DFT results

According to DFT-r2SCAN, monoclinic ZnB6N6 [No. 8] has a unit-cell volume (Z = 12) of 1767 Å³ and a volume per atom of 11.33 Å³.
At the DFT-HSE06 level, trigonal GaSiO3 [No. 162] shows a unit-cell volume of 115.1 Å³ and a number of atoms in the cell of 10.
According to r2SCAN+rVV10, AgI [P3121] has a unit-cell volume of 183.5 Å³, a number of formula units Z of 3 and a volume per atom of 30.58 Å³.
At the DFT-PBEsol level, monoclinic FeCrSi2 [No. 4] shows a unit-cell volume of 89.97 Å³ and a number of formula units Z of 2.
According to DFT-HSE06, CdSiP2 chalcopyrite has a unit-cell volume of 339.8 Å³, a number of formula units Z of 4 and a volume per atom of 21.24 Å³.
According to DFT-PBE, cubic InBTeF4 [No. 216] has a unit-cell volume of 461.1 Å³ and a number of atoms in the cell of 28.
At the r2SCAN+rVV10 level, tetragonal AgCd2AlTe4 [No. 82] shows a unit-cell volume of 517.6 Å³, a number of atoms in the cell of 16 and a volume per atom of 32.35 Å³.
At the PBE+D3 level, orthorhombic AgInSTe [No. 24] shows a unit-cell volume (16 atoms) of 458.0 Å³.